First-principles data

- tetragonal Y₂ZnNiB₂N₂ (space group P-4m2, tetragonal): r2SCAN unit cell volume 94.42 Å³, number of formula units Z 1
- monoclinic Cu₄TiSiSe₂Te₄ (space group Cm, monoclinic): r2SCAN cell volume V (24 atoms) 569.7 Å³
- GePbC2 (space group P-4m2): LDA cell volume V (Z = 1) 55.87 Å³
- LiLuBr2Cl2 (space group P2/c): r²SCAN+rVV10 unit cell volume 309.2 Å³, number of atoms in the cell 12
- tetragonal Mg₂Ru₅Sn₃ (space group P4/mmm, tetragonal): r2SCAN cell volume (10 atoms) 158.6 Å³
- tetragonal La₂PtSe₄ (space group I-42d, tetragonal): PBEsol unit cell volume 823.8 Å³, number of formula units Z 4, volume per atom 29.42 Å³
- CaMn2Ga9 (space group P6/mmm): r2SCAN volume of the conventional unit cell (Z = 1) 211.7 Å³
- NiAs-type AlAs (space group P63/mmc): MS1 cell volume V 72.52 Å³, number of atoms in the cell 4